Q: What does r²SCAN+rVV10 give for a cubic Ir(110)/rhombohedral B6P(01-12) stack?
A: The shortest nearest-neighbour distance across the interface is 2.00 Å and the dipole-induced potential shift at the interface is 0.269 eV.

Task: estimate the r²SCAN+rVV10 result for a L21 Co2FeAl(110)/cubic Si(110) stack.
Answer: shortest nearest-neighbour distance across the interface 2.21 Å and dipole-induced potential shift at the interface -0.03 eV

Task: estimate the r²SCAN+rVV10 result for a rhombohedral BiAlO3(11-20)/antiperovskite Na3OCl(110) stack.
Answer: shortest nearest-neighbour distance across the interface 2.06 Å

Task: estimate the r²SCAN+rVV10 result for a cubic NdSe(100)/cubic Si(100) stack.
Answer: shortest nearest-neighbour distance across the interface 2.88 Å and dipole-induced potential shift at the interface -2.48 eV

Task: estimate the r²SCAN+rVV10 result for a cubic TiN(100)/c-BN(110) stack.
Answer: shortest nearest-neighbour distance across the interface 2.63 Å and dipole-induced potential shift at the interface -1.03 eV

Task: estimate the r²SCAN+rVV10 result for an orthorhombic SrRuO3(010)/tetragonal NdOBr(001) stack.
Answer: shortest nearest-neighbour distance across the interface 2.67 Å and dipole-induced potential shift at the interface 1.37 eV

Q: What does r²SCAN+rVV10 give for a fcc Co(110)/cubic PbSe(110) stack?
A: The shortest nearest-neighbour distance across the interface is 2.42 Å.

Q: What does r²SCAN+rVV10 give for an orthorhombic ScAlN2(010) [wurtzite (10-10)]/trigonal SiO2(01-11) stack, fit 3?
A: The shortest nearest-neighbour distance across the interface is 1.72 Å.